| Formula | Space group | Theory | Remark | Result |
|---|---|---|---|---|
| HfCu4Zn4 | I4/mmm | PET-MAD-S 1.6 (machine-learned potential) | doubtful: it relaxed to a cell whose proportions differ from the given one's by over 8% | conventional cell volume 246.5 Å³; number of formula units Z 2 |
| Li4CaN2 | I41/amd | PBEsol+D3 | - | conventional cell volume (28 atoms) 351.7 Å³ |